Calculated properties

formula & symmetry & case & experimental value & functional & remark & result \\
\hline
AgMnOTe & #129 & - & - & r2SCAN & - & energy above hull 81 meV/atom; cohesive energy 3.75 eV/atom; states at Fermi level 0.22 per eV per atom; unenhanced Sommerfeld coefficient 2.08 mJ/(mol K²); density 6.40 g/cm³; formation energy with spin-orbit coupling -0.940 eV/atom \\
rhombohedral BaO3Ti & #160 & at 8 gigapascals & BaO3Ti (P4mm) at ambient pressure: standard entropy = 107.9 J/(mol K) (298 K) & PBEsol & - & entropy at 298.15 K 103.35 J/(mol K) \\
Al2Mg2S3Te2 & #164 & - & - & r²SCAN+rVV10 & - & isochoric heat capacity (50 K) 54.0 J/(mol K); isochoric heat capacity (100 K) 120.6 J/(mol K); isochoric heat capacity (200 K) 181.8 J/(mol K); isochoric heat capacity (298 K) 202.5 J/(mol K); isochoric heat capacity (600 K) 218.7 J/(mol K); isochoric heat capacity (1000 K) 222.3 J/(mol K) \\
AlMnNiPt & #216 & - & - & r2SCAN & - & energy above hull 28 meV/atom; cohesive energy 4.98 eV/atom; states at Fermi level 0.61 per eV per atom; unenhanced Sommerfeld coefficient 5.80 mJ/(mol K²); density 10.36 g/cm³; formation energy with spin-orbit coupling -0.682 eV/atom \\
FeRhSi2Y & #119 & - & - & r2SCAN & - & energy above hull 29 meV/atom; cohesive energy 5.57 eV/atom; states at Fermi level 0.44 per eV per atom; unenhanced Sommerfeld coefficient 5.15 mJ/(mol K²); density 6.40 g/cm³ \\
Sb5Se & #44 & - & - & r²SCAN+rVV10 & - & energy above hull 96 meV/atom; cohesive energy 2.76 eV/atom; states at Fermi level 0.50 per eV per atom; unenhanced Sommerfeld coefficient 7.02 mJ/(mol K²); density 6.56 g/cm³; formation energy with spin-orbit coupling 0.015 eV/atom \\
Cl2F4NaSb & #84 & - & - & r2SCAN & - & vibrational entropy (50 K) 47.2 J/(mol K); vibrational entropy (100 K) 100.8 J/(mol K); vibrational entropy (200 K) 188.8 J/(mol K); vibrational entropy (298 K) 253.6 J/(mol K); vibrational entropy (600 K) 381.6 J/(mol K); vibrational entropy (1000 K) 480.8 J/(mol K) \\
Co6NiPdPt & #8 & - & - & PBEsol+DMFT & - & electronic heat capacity coefficient γ 154.80 mJ/(mol K²) \\
Sr3V2Se7 & I4/mmm & at 1.5 GPa & - & PBEsol+DMFT & - & electronic heat capacity coefficient γ 56.80 mJ/(mol K²) \\
MnO6Sc2V & #1 & - & - & r²SCAN+U & - & isochoric heat capacity (50 K) 17 J/(mol K); isochoric heat capacity (100 K) 65 J/(mol K); isochoric heat capacity (200 K) 149 J/(mol K); isochoric heat capacity (298 K) 191 J/(mol K); isochoric heat capacity (600 K) 232 J/(mol K); isochoric heat capacity (1000 K) 243 J/(mol K) \\
ordered Ni3Ge0.25Si0.75 & #123 & - & - & r2SCAN & - & energy above hull 1 meV/atom; cohesive energy 5.00 eV/atom; states at Fermi level 0.51 per eV per atom; unenhanced Sommerfeld coefficient 4.84 mJ/(mol K²); density 8.47 g/cm³ \\
AlNb2W & #123 & - & - & PBEsol+DMFT & - & electronic heat capacity coefficient γ 7.652 mJ/(mol K²) \\
Ag3AuZn & #12 & - & - & r2SCAN & - & energy above hull 22 meV/atom; cohesive energy 2.78 eV/atom; states at Fermi level 0.25 per eV per atom; unenhanced Sommerfeld coefficient 3.00 mJ/(mol K²); density 11.66 g/cm³; formation energy with spin-orbit coupling -0.080 eV/atom \\
Bi2O6W & #29 & - & - & r2SCAN & - & isochoric heat capacity (50 K) 45.0 J/(mol K); isochoric heat capacity (100 K) 89.1 J/(mol K); isochoric heat capacity (200 K) 147.6 J/(mol K); isochoric heat capacity (298 K) 177.3 J/(mol K); isochoric heat capacity (600 K) 208.8 J/(mol K); isochoric heat capacity (1000 K) 218.7 J/(mol K) \\
ICl5 & Pm & - & - & r²SCAN+rVV10 & - & energy above hull 102 meV/atom; cohesive energy 1.54 eV/atom; states at Fermi level 0.29 per eV per atom; unenhanced Sommerfeld coefficient 4.08 mJ/(mol K²); density 2.67 g/cm³; formation energy with spin-orbit coupling -0.206 eV/atom \\
AgCa2Rh4Sb3 & #115 & - & - & r2SCAN & - & energy above hull 62 meV/atom; cohesive energy 4.29 eV/atom; states at Fermi level 0.56 per eV per atom; unenhanced Sommerfeld coefficient 13.1 mJ/(mol K²); density 7.77 g/cm³; formation energy with spin-orbit coupling -0.638 eV/atom \\
Cu7Ga2Zn2 & #44 & - & - & r2SCAN & - & energy above hull 70 meV/atom; cohesive energy 3.30 eV/atom; states at Fermi level 0.25 per eV per atom; unenhanced Sommerfeld coefficient 6.6 mJ/(mol K²); density 8.47 g/cm³ \\
silicon zinc oxide glass (Zn/(Si+Zn) = 0.34) & - & - & - & r²SCAN+rVV10 & a learned potential made the glass & vibrational entropy at 300 K 2.03 k_B per atom; zero-point energy 92.5 meV/atom \\
Ca2Ge7Rh12 & #174 & - & - & r2SCAN & - & energy above hull 0.0 meV/atom; cohesive energy 5.27 eV/atom; states at Fermi level 0.47 per eV per atom; unenhanced Sommerfeld coefficient 23.1 mJ/(mol K²); density 9.24 g/cm³ \\
AlCoNi2 & #139 & - & - & r2SCAN & - & energy above hull 80 meV/atom; cohesive energy 4.71 eV/atom; states at Fermi level 0.40 per eV per atom; unenhanced Sommerfeld coefficient 3.80 mJ/(mol K²); density 7.57 g/cm³ \\
B6K & #221 & - & density = 2.28 g/cm³ (cubic) & r2SCAN & - & energy above hull 0.0 meV/atom; cohesive energy 5.51 eV/atom; states at Fermi level 0.17 per eV per atom; unenhanced Sommerfeld coefficient 2.80 mJ/(mol K²); density 2.31 g/cm³ \\
VNi7 & Fm-3m & - & - & PBEsol+DMFT & - & electronic heat capacity coefficient γ 53.456 mJ/(mol K²) \\
AuGa2Sc & #123 & - & - & r2SCAN & - & energy above hull 52 meV/atom; cohesive energy 3.85 eV/atom; states at Fermi level 0.37 per eV per atom; unenhanced Sommerfeld coefficient 3.48 mJ/(mol K²); density 9.14 g/cm³; formation energy with spin-orbit coupling -0.583 eV/atom \\
CuIn3Se5 & #4 & - & - & r²SCAN+rVV10, harmonic, at constant volume & - & harmonic heat capacity at 298 K by r2SCAN 215.1 J/(mol K) \\
Ni7Ga2Ge2 & P-6m2 & - & - & r2SCAN & - & energy above hull 50 meV/atom; cohesive energy 4.44 eV/atom; states at Fermi level 0.39 per eV per atom; unenhanced Sommerfeld coefficient 10.1 mJ/(mol K²); density 8.68 g/cm³ \\
Cu2La & #141 & - & - & r2SCAN & - & energy above hull 11 meV/atom; cohesive energy 4.09 eV/atom; states at Fermi level 0.61 per eV per atom; unenhanced Sommerfeld coefficient 4.32 mJ/(mol K²); density 7.06 g/cm³ \\
As3CaRh6Sb & #187 & - & - & r2SCAN & - & energy above hull 36 meV/atom; cohesive energy 4.84 eV/atom; states at Fermi level 0.49 per eV per atom; unenhanced Sommerfeld coefficient 12.6 mJ/(mol K²); density 9.34 g/cm³; formation energy with spin-orbit coupling -0.667 eV/atom \\
AgFePSr & #129 & - & - & r2SCAN & - & energy above hull 109 meV/atom; cohesive energy 3.74 eV/atom; states at Fermi level 0.34 per eV per atom; unenhanced Sommerfeld coefficient 3.20 mJ/(mol K²); density 5.62 g/cm³ \\
Ag2Pd9Sc & #123 & - & - & r2SCAN & - & energy above hull 21 meV/atom; cohesive energy 4.20 eV/atom; states at Fermi level 0.85 per eV per atom; unenhanced Sommerfeld coefficient 24.1 mJ/(mol K²); density 10.86 g/cm³ \\
CoIrMgSn & #216 & in the MgRuIrSn lattice & - & PBEsol+DMFT & - & electronic heat capacity coefficient γ 13.824 mJ/(mol K²) \\
CH3CsN2O & #19 & - & - & r²SCAN+rVV10 & - & vibrational entropy (50 K) 24.0 J/(mol K); vibrational entropy (100 K) 56.8 J/(mol K); vibrational entropy (200 K) 103.2 J/(mol K); vibrational entropy (298 K) 137.6 J/(mol K); vibrational entropy (600 K) 218.4 J/(mol K); vibrational entropy (1000 K) 294.4 J/(mol K) \\
amorphous In38Al29Sn17Ga16 oxide & - & - & - & r²SCAN+rVV10 & a learned potential made the glass & vibrational entropy at 300 K 2.25 k_B per atom; zero-point energy 72.1 meV/atom \\